Simulation summary

| Compound | Symmetry | Theory | Result |
|---|---|---|---|
| monoclinic LiGdP₄O₁₂ (lithium gadolinium tetraphosphate) | No. 15 | r²SCAN | cell volume V 897.8 Å³; number of formula units Z 4 |
| orthorhombic CdAlSbTe | No. 31 | HSEsol | cell volume V 248.3 Å³; number of atoms in the cell 8; volume per atom 31.04 Å³ |
| orthorhombic GdMn₂O₅ | No. 55 | r²SCAN | cell volume V 354.9 Å³; number of atoms in the cell 32 |
| hexagonal NaZr₂Zn₆ | No. 191 | r²SCAN | cell volume V (9 atoms) 166.2 Å³ |
| ZrB12 | Fm-3m | LDA | cell volume V 390.3 Å³; number of formula units Z 4 |
| monoclinic Sr₂YF₇ | No. 14 | r²SCAN | cell volume V (40 atoms) 574.4 Å³ |
| YNiB2 | Amm2 | vdW-DF3-opt1 | cell volume V 106.7 Å³; number of atoms in the cell 8 |
| tetragonal ThMnAsN | No. 129 | r2SCAN+rVV10 | cell volume V (Z = 2) 149.7 Å³ |